Calculated properties

Sr5MgIn4 in P4/mmm
functional: r2SCAN
E_hull: 38 meV/atom
cohesive energy (E_coh): 2.47 eV per atom
N(EF): 0.57 per eV per atom
bare Sommerfeld coefficient: 13.4 mJ/(mol K²)
crystallographic density Dx: 4.50 g cm⁻³

NbAsO3 in P-1
functional: PET-MAD, harmonic, on a structure that the potential relaxed and DFT didn't
MLIP ratio of the top to the bottom of the first phonon gap (1 if gapless): 1
zero-point vibrational energy (ZPVE) from a machine-learning interatomic potential: 60.6 meV/atom
vibrational entropy at 298 K from a machine-learning potential: 112.5 J/(mol K)

Ti2PtCu in P2_1/m
functional: r2SCAN
E_hull: 37 meV/atom
cohesive energy (E_coh): 5.31 eV per atom
N(EF): 0.54 per eV per atom
bare Sommerfeld coefficient: 5.04 mJ/(mol K²)
crystallographic density Dx: 9.93 g cm⁻³
formation energy per atom including spin-orbit coupling: -0.577 eV per atom

Ba3Ni in Cmmm
functional: PBEsol+DMFT
electronic specific heat coefficient: 8.472 mJ/(mol K²)

U3N5 in P-1
functional: PET-OMat, harmonic, at constant volume, on a structure that the potential relaxed and DFT didn't
harmonic vibrational heat capacity at T = 298 K using a machine-learning force field (MLFF): 165.6 J/(mol K)

YMgO(BO3) in Pnma
functional: r2SCAN
CV at 50 K: 15.4 J/(mol K)
CV at 100 K: 46.9 J/(mol K)
CV at 200 K: 92.4 J/(mol K)
CV at 298 K: 118.3 J/(mol K)
CV at 600 K: 152.6 J/(mol K)
CV at 1000 K: 165.9 J/(mol K)

La2NiSi3 in P6/mmm
functional: r2SCAN
E_hull: 0.0 meV/atom
cohesive energy (E_coh): 5.30 eV per atom
N(EF): 0.55 per eV per atom
bare Sommerfeld coefficient: 7.80 mJ/(mol K²)
crystallographic density Dx: 5.53 g cm⁻³

Hf5MoRu4 in P4/mmm
functional: r2SCAN
E_hull: 28 meV/atom
cohesive energy (E_coh): 6.95 eV per atom
N(EF): 0.42 per eV per atom
bare Sommerfeld coefficient: 9.9 mJ/(mol K²)
crystallographic density Dx: 13.51 g cm⁻³
formation energy per atom including spin-orbit coupling: -0.697 eV per atom

Sr6Cr9O2S22 in R-3
functional: r2SCAN
phonon entropy at 50 K: 125 J/(mol K)
phonon entropy at 100 K: 378 J/(mol K)
phonon entropy at 200 K: 831 J/(mol K)
phonon entropy at 298 K: 1162 J/(mol K)
phonon entropy at 600 K: 1802 J/(mol K)
phonon entropy at 1000 K: 2289 J/(mol K)

Sc6CAs2 in P21/c
functional: r2SCAN
E_hull: 1 meV/atom
cohesive energy (E_coh): 5.10 eV per atom
N(EF): 0.57 per eV per atom
bare Sommerfeld coefficient: 11.97 mJ/(mol K²)
crystallographic density Dx: 4.08 g cm⁻³

CaFePdAs2 in I-4m2
functional: r2SCAN
E_hull: 54 meV/atom
cohesive energy (E_coh): 3.97 eV per atom
N(EF): 0.34 per eV per atom
bare Sommerfeld coefficient: 3.95 mJ/(mol K²)
crystallographic density Dx: 6.31 g cm⁻³

LaPdSn4 in Cmcm
functional: r2SCAN
E_hull: 63 meV/atom
cohesive energy (E_coh): 4.03 eV per atom
N(EF): 0.46 per eV per atom
bare Sommerfeld coefficient: 6.54 mJ/(mol K²)
crystallographic density Dx: 7.73 g cm⁻³
formation energy per atom including spin-orbit coupling: -0.520 eV per atom